DFT results

magnesium indium oxide (MgInO2) (I4/mmm, tetragonal); DFT (r2SCAN); total magnetic moment per atom: 0.00 Bohr magnetons per atom
Sc4NiPd3 intermetallic (P4/mmm, tetragonal); DFT (r2SCAN); lightness in the CIE L*a*b* color space: 70; CIELAB a*: 5; b*: 18; CIELAB chroma: 19